First-principles data

r2SCAN meta-GGA run on chalcopyrite MgSiN2 finished: volume of the unit cell = 169.0 Å³, number of formula units Z = 4, volume per atom = 10.56 Å³
vdW-DF run on trigonal S4 Se2 Ti1 V2 (P-3m1) finished: conventional cell volume (Z = 1) = 191.2 Å³
r2SCAN+D4 run on orthorhombic F2 H1 N1 O3 Xe1 (Pnma) finished: cell volume (32 atoms) = 463.7 Å³
r2SCAN meta-GGA run on triclinic Ag16 As1 O32 Si7 Zn8 (P1) finished: volume of the unit cell = 841.6 Å³, number of formula units Z = 1, volume per atom = 13.15 Å³
DFT (PBEsol) run on rhombohedral Mg2 Pb3 S4 Se1 (R-3m) finished: cell volume V (hexagonal axes) = 686.2 Å³, number of atoms in the cell = 30
DFT (PBE) run on orthorhombic Ag3 Cu2 Ni1 Pb2 (Amm2) finished: unit cell volume (16 atoms) = 300.8 Å³, volume per atom = 18.80 Å³
DFT (PBE) run on hcp Lu finished: volume of the conventional unit cell (2 atoms) = 58.20 Å³
PBE+D3(BJ) run on trigonal Se4 Sn1 V1 (P-3m1) finished: unit cell volume = 134.1 Å³, number of formula units Z = 1
SevenNet-0 (machine-learned potential) run on cubic F12 Mg4 Na1 Rb3 (Im-3m) finished: cell volume = 546.0 Å³, number of formula units Z = 2
SOGGA11 run on orthorhombic Bi1 P1 Sr2 Zn1 (Cmc21) finished: cell volume = 621.8 Å³, number of atoms in the cell = 20
DFT (PBE) run on trigonal ordered Ga0.5Al0.5N (P3m1) finished: conventional cell volume = 44.80 Å³, number of atoms in the cell = 4
HSE06+D3(BJ) run on ZnTe (C2/m) finished: unit cell volume = 210.7 Å³, number of formula units Z = 4
vdW-DF-C09 run on monoclinic Cu1 Ir2 Zn3 (P2/m) finished: cell volume (Z = 1) = 79.08 Å³
r2SCAN meta-GGA run on Cu2HgSnSe2Te2 (Fmm2) finished: unit cell volume (Z = 4) = 878.2 Å³
r2SCAN meta-GGA run on NbAl (Cmmm) finished: volume of the conventional unit cell = 66.60 Å³, number of atoms in the cell = 4
DFT (PBE) run on hexagonal As2 Hg3 P1 Sr3 (P-6) finished: unit cell volume (9 atoms) = 241.9 Å³
r2SCAN meta-GGA run on tetragonal Ca1 S2 Sn1 (P4/mmm) finished: volume of the conventional unit cell (Z = 1) = 95.74 Å³
HSE06 hybrid DFT run on tetragonal Cu1 O1 Sc1 Te1 (P4/nmm) finished: unit cell volume = 135.0 Å³, number of atoms in the cell = 8
r2SCAN meta-GGA run on Ca4BiAsO (I4mm) finished: volume of the unit cell (Z = 2) = 347.8 Å³
MACE-MPA-0 (machine-learned potential) run on orthorhombic Hf2 O8 V1 Zr1 (Pmm2) finished: unit cell volume = 132.6 Å³, number of atoms in the cell = 12, volume per atom = 11.05 Å³
r2SCAN meta-GGA run on triclinic H6 In5 O12 Sn1 (P1) finished: volume of the conventional unit cell (Z = 1) = 244.1 Å³
r2SCAN meta-GGA run on LiBiV4O12 (P-1) finished: cell volume V = 213.5 Å³, number of formula units Z = 1
DFT (PBE) run on Mg3ZnO4 (P-6m2) finished: volume of the unit cell (8 atoms) = 91.68 Å³
DFT (PBEsol) run on orthorhombic As2 Ga1 K2 Na1 (Ibam) finished: unit cell volume = 654.5 Å³, number of formula units Z = 4, volume per atom = 27.27 Å³
r2SCAN meta-GGA run on Cu2BeO3 (I-4m2) finished: conventional cell volume = 112.7 Å³, number of atoms in the cell = 12
optPBE-vdW run on Zr2ZnSi (P4/mmm) finished: volume of the unit cell (4 atoms) = 73.63 Å³, volume per atom = 18.41 Å³
r2SCAN meta-GGA run on L21 TiFe2Ga (remark: doubtful) finished: volume of the unit cell = 211.9 Å³, number of atoms in the cell = 16, volume per atom = 13.24 Å³
PET-MAD-S 1.6 (machine-learned potential) run on PbZnSeTe (P3m1) finished: unit cell volume = 135.0 Å³, number of formula units Z = 1, volume per atom = 33.76 Å³
PET-OMat-S (machine-learned potential) run on monoclinic Co1 Pd1 Si2 Zr2 (C2/m) finished: unit cell volume = 189.1 Å³, number of formula units Z = 2, volume per atom = 15.75 Å³
MACE-MPA-0 (machine-learned potential) run on tetragonal C1 Mo1 Nb1 (P4/nmm) finished: conventional cell volume = 78.90 Å³, number of formula units Z = 2
r2SCAN meta-GGA run on tetragonal Al1 N1 Nd2 O3 (I4mm) finished: cell volume V (14 atoms) = 172.5 Å³, volume per atom = 12.32 Å³
DFT-LDA run on Sr3AlO (Pm-3m) finished: cell volume V (Z = 1) = 128.7 Å³